Simulation summary

Cr8Mo (No. 139), (101) surface plane, 8.1-Å-thick slab | GGA-PBEsol | vacuum work function 4.18 eV
RbBi2 (Fd-3m), (111) surface | r2SCAN+rVV10 | vacuum work function 2.49 eV
Sc3RhCo2Ge3 (Amm2), (010) surface, 22.1 Å film | GGA-PBEsol | vacuum work function 3.75 eV
mackinawite (iron monosulfide) (No. 129), (001) surface plane | r2SCAN+rVV10 | vacuum work function 4.94 eV
Ni3O4 (No. 227), (311) surface plane, top layer 3 O, then O | r²SCAN | vacuum work function 5.84 eV
Al3Mn (No. 139), (101) surface plane, top layer half a plane of Al, then Al and Mn | r²SCAN | vacuum work function 4.16 eV
TiTa3Nb (C2/m), (010) surface, ending in TiTa3Nb over TiTa3Nb | r²SCAN | vacuum work function 4.58 eV
RuNb8 (No. 69), (100) surface plane | r2SCAN+rVV10 | vacuum work function 4.55 eV